Calculated properties

Y₈C₃O in R3̄m was studied in optB86b-vdW, where its unit cell volume (hexagonal axes) equals 779.8 Å³ and its number of formula units Z equals 3. Within GGA-PBEsol, Au₂PdZn in P4/mmm is found to have a cell volume (Z = 1) of 61.70 Å³ and a volume per atom of 15.43 Å³. TlHoS₂ in R3̄m was studied in r²SCAN+rVV10, where its unit cell volume (hexagonal axes, 12 atoms) equals 304.4 Å³. wurtzite ZnO was studied in PBE+U, where its volume of the conventional unit cell equals 46.88 Å³ and its number of atoms in the cell equals 4. Within HSE, Ta4Nb5 in I4/mmm is found to have a unit cell volume (18 atoms) of 322.9 Å³ and a volume per atom of 17.94 Å³. HfZr2TiO8 in C222 was studied in GGA-PBEsol, where its unit cell volume (24 atoms) equals 321.0 Å³ and its volume per atom equals 13.38 Å³. Within GGA-PBE, C54 TiSi₂ is found to have a volume of the unit cell (24 atoms) of 340.2 Å³ and a volume per atom of 14.18 Å³. PdPtCdPb in Cmcm was studied in r²SCAN, where its unit-cell volume (Z = 4) equals 309.8 Å³ and its volume per atom equals 19.36 Å³.